Simulation summary

When rhombohedral La-Pt compound La3Pt2 in R-3, no. 148 is calculated with r2SCAN, the electrons per atom (filled shells, La 5d) is 2.1, the band centre from the Fermi level (filled shells, La 5d) is -2.19 eV, the electrons per atom (filled shells, La 4f) is 0.2, the band centre from the Fermi level (filled shells, La 4f) is -2.23 eV, the electrons per atom (filled shells, Pt 5d) is 8.9 and the band centre from the Fermi level (filled shells, Pt 5d) is -3.55 eV. We ran r2SCAN on tetragonal CaSnSi4O10 in P4/ncc, no. 130 and found that its electrons per atom (filled shells, O 2p) is 5.2 and its band centre from the valence band top (filled shells, O 2p) is -4.22 eV.